First-principles data

Crystal	Space group	Method	Ratio of POP to total scattering rate for holes in the pristine crystal at T = 900 K [%]	Ratio of the maximum p-type power factor along the best axis to the worst-axis power factor at the same carrier concentration (AMSET, 900 K)	Peak thermoelectric power factor (PF) for holes along the most favorable axis calculated with AMSET at 900 K [μW/(cm K²)]	Electrical conductivity σ computed with AMSET for 10¹⁹ cm⁻³ hole doping at 900 K [S/cm]	Hole mobility at p = 10¹⁹ cm⁻³ and 900 K (AMSET) [cm2/V·s]
Y<sub>3</sub>AgCuAuTe<sub>6</sub>	No. 156	AMSET without the carriers' screening of phonons (r2SCAN's bands fitted to HSE06's, with spin-orbit coupling)	96	12.8	11.8	27	17